Al11NiY [C2/m, monoclinic] by r2SCAN → bulk elastic modulus 94 GPa
AgK2SbO4 [I-4, tetragonal], biaxially strained by -1% in the (001) plane by HSE06 → calculated band-gap energy 2.52 eV
CaF2 [Fm-3m, cubic], La_Ca-La_Ca complex by HSE06 (remark: the host may rearrange around La_Ca–La_Ca(-1)) → acceptor ionization energy (0/1-) 8.56 eV, (0/1-) thermodynamic transition level below the conduction band edge 0.89 eV
TaWB2 [Pmc21] by r2SCAN → unscreened Drude plasma frequency ħω_p 5.79 eV, lowest principal unscreened plasma frequency 5.42 eV, plasmonic FOM (−Re ε/Im ε) at 633 nm 0.20, α_s (opaque sample) 37 %, visible transmittance T_vis at a film thickness of 10 nm 28 %, width of the energy range where the principal components of Re ε differ in sign 0.00 eV
FrIrO3 [P63/mmc] by r2SCAN → interband part of Im ε(ω) at a photon energy of 0.5 eV 0.00, interband part of Im ε(ω) at a photon energy of 0.75 eV 0.01, interband part of Im ε(ω) at a photon energy of 1 eV 0.08, interband part of Im ε(ω) at a photon energy of 1.25 eV 0.17, interband part of Im ε(ω) at a photon energy of 1.5 eV 0.16, interband part of Im ε(ω) at a photon energy of 2 eV 0.18
Ni2Sc5Y2 [Cmce, orthorhombic] by r2SCAN → site-resolved magnetic moment (Y) 0.23 μB
OsMnSb2O6 [P2_1/c, monoclinic], Sb-121 Moessbauer spectrometry by r2SCAN → Sb Mössbauer shift δ (w.r.t. InSb) -7.01 mm/s, Sb quadrupole coupling constant 10.67 mm/s, electric field gradient V_zz at Sb -24.3 ×10²¹ V/m², Sb-site field-gradient asymmetry parameter 0.50
β-Si3N4 [P6_3/m, hexagonal], B_Si-B_Si complex by r2SCAN → minimum energy found with respect to the nearest pair for charge -2 and defect–defect distance 3.89 Å -0.27 eV
LaFeO2(O2) [P-1] by r2SCAN+U → energy above the hull (EAH) 234 meV per atom, crystallographic density D_x 5.52 g/cm³
MgNi4Al3 [P4/mmm] by r2SCAN → volume-normalized absorption cross section of a small nanosphere in water (400–700 nm) 22 μm²/μm³, volume-normalized absorption cross section of a small nanosphere in water (700–1350 nm) 7.7 μm²/μm³
Ta2C(0001) (P-3m1) on top of GaN(10-10) (P6_3mc) by r2SCAN+rVV10 → minimum interfacial distance 2.10 Å, interface dipole 0.567 eV
W5VNb6 [Immm, orthorhombic] by r2SCAN → total DOS at the Fermi energy calculated with SOC 0.69 per eV per atom, cohesive energy with SOC 6.74 eV per atom